With HSE, we obtain for MoRb2IBr5 (No. 107) a calculated least direct gap of 1.15 eV.
Calculations on a pair made of a Sr-on-Hf substitution and a Sr-on-Hf substitution in monoclinic hafnium oxide with PBE0 (remark: the host may rearrange around Sr_Hf–Sr_Hf(-2)) yield a transition level above valence band (-2/-4) of 2.56 eV.
With GGA-PBEsol, we obtain for ordered In0.5Al0.5As0.25Sb0.75 (No. 25) (remark: without LO-TO splitting) a highest zone-center phonon frequency of 323 cm-1.
Calculations on VGa2CoTe6 (No. 5) with r²SCAN+rVV10 (remark: the magnetic order is undecided) yield a largest atomic moment of 2.24 μB, a magnetisation of 0.00 T, a size of the spin polarisation at Fermi level of 0.00 % and a lead of parallel spins over the best other order of -4 meV per magnetic atom.
Calculations on SrNiGa (P4/nmm) with r²SCAN yield a resistivity times mean free path along worst axis of 28.3 ×10⁻¹⁶ Ω m².
With r²SCAN, we obtain for RhPdLiO4 (No. 74) a mean Bader basin volume (Li) of 3.4 Å³, a mean Bader basin volume (Pd) of 11.1 Å³, a mean Bader basin volume (Rh) of 11.8 Å³ and a mean Bader basin volume (O) of 12.8 Å³.
Calculations on TiTl3Br6 (No. 14) with r²SCAN+U+rVV10 yield an electrons per atom (filled shells, Tl 6s) of 1.9, a band centre from the valence band top (filled shells, Tl 6s) of -4.05 eV, an electrons per atom (filled shells, Tl 6p) of 0.8, an electrons per atom (filled shells, Ti 3d) of 2.4, a band centre from the valence band top (filled shells, Ti 3d) of -2.10 eV and an electrons per atom (filled shells, Br 4p) of 5.4.
Calculations on Bi4O4Se3 (No. 38) with r²SCAN + spin-orbit coupling yield a valence spin splitting of 0.00 meV, a conduction spin splitting of 360 meV and a conduction spin splitting coefficient α of 2.3 eV Å.
Calculations on CuBF5 (No. 15) with r²SCAN yield a bulk modulus of 24 GPa.
Calculations on Nb4K7Se12 (No. 189) with r²SCAN+rVV10 (remark: the magnetic order is undecided) yield a net magnetic moment of 0.13 μB/atom.
With r²SCAN, we obtain for Sn2YLa2 (No. 127) a mean Bader basin volume (La) of 27.1 Å³, a mean Bader basin volume (Y) of 27.2 Å³ and a mean Bader basin volume (Sn) of 39.5 Å³.
Calculations on Li5HCl4 (No. 139) with AM05 yield a volume of 15.9 Å³/atom.
With r²SCAN, we obtain for Zn3Rh4Zr (No. 166) a states at the Fermi level per eV per atom of its element (Zr 4d) of 0.27, a states at the Fermi level per eV per atom of its element (Rh 4d) of 0.54 and a states at the Fermi level per eV per atom of its element (Zn 3d) of 0.014.
Calculations on VB on Ge(111) with r²SCAN with HSE06 band edges (remark: this method failed its lab check) yield an electron barrier of 0.64 eV and a hole barrier of 0.01 eV.
With PET-OMat-S (machine-learned potential), we obtain for Al2Rh3Fe (No. 123) a lowest optical phonon at the zone centre (negative if imaginary) of 112.2 cm⁻¹.
Calculations on C4H4BrCu3N6 (P-1) with r²SCAN+rVV10 yield an energy above hull of 212 meV/atom, a cohesive energy of 4.60 eV/atom and a density of 3.19 g/cm³.